Computed values

1. In2Al5P6As (space group R3m, no. 160), (11-20) biaxial strain, ε_∥ = +1.5%, ε_⊥ = 0: PET-OMAD-S (machine-learned potential) total energy per atom referenced to zero strain 5.345 meV per atom, avg. in-plane stress (+ = tension) 2.521 GPa
2. FeAl2Se3S (space group P1, no. 1): r2SCAN shifted to the HSE06 gap long-wavelength index of refraction 2.17, high-frequency relative permittivity 4.71, refractive index n (λ = 589 nm) 2.24, zero-frequency electronic birefringence Δn(0) 0.014, birefringence at 589 nm 0.013, reciprocal dispersive power 22